β-MoTe$_2$(001)/tetragonal CdSiAs$_2$(110); r2SCAN+rVV10; shortest nearest-neighbour distance across the interface 3.46 Å; interface dipole -0.12 eV
α-Al(110)/tetragonal InGaP$_2$(112) [zincblende (110)]; r2SCAN+rVV10; shortest nearest-neighbour distance across the interface 2.36 Å; interface dipole -0.602 eV
tetragonal Mn$_3$Ga(001)/rhombohedral MnTiO$_3$(01$\bar{1}$2); r2SCAN+rVV10; shortest nearest-neighbour distance across the interface 1.99 Å; interface dipole 0.60 eV
tetragonal ZnSnP$_2$(101)/tetragonal CuInSe$_2$(101), fit 2; r2SCAN+rVV10; smallest atom-to-atom distance between the two slabs 2.18 Å
rutile IrO$_2$(101)/monoclinic As$_2$S$_3$(010); r2SCAN+rVV10; shortest nearest-neighbour distance across the interface 2.29 Å; interface dipole 0.56 eV
monoclinic MoO$_2$(010)/PbFCl-type LaSF(001); r2SCAN+rVV10; shortest nearest-neighbour distance across the interface 2.22 Å; interface dipole 1.26 eV
SiO$_2$(101) (I$\bar{4}$2d)/palmierite-type Ba$_3$P$_2$O$_8$(0001); r2SCAN+rVV10; shortest nearest-neighbour distance across the interface 2.73 Å
cubic LaNi$_2$(100)/α-ZnAl$_2$S$_4$(100); r2SCAN+rVV10; shortest nearest-neighbour distance across the interface 2.38 Å; interface dipole -2.03 eV
monoclinic Ni$_3$Sn$_4$(100)/orthorhombic Sr$_2$Ge(001); r2SCAN+rVV10; shortest nearest-neighbour distance across the interface 2.36 Å
P4/nmm ZrSiSe(001) on Ama2 Sr2GeSe4(100); r2SCAN+rVV10; shortest nearest-neighbour distance across the interface 3.17 Å; interface dipole 0.436 eV
trigonal ZrTe$_2$(0001)/tetragonal CdAs$_2$(100); r2SCAN+rVV10; shortest nearest-neighbour distance across the interface 2.92 Å; interface dipole 0.274 eV
orthorhombic Pd$_3$Te$_2$(010)/orthorhombic Sb$_2$S$_3$(101); r2SCAN+rVV10; shortest nearest-neighbour distance across the interface 2.45 Å; interface dipole -0.53 eV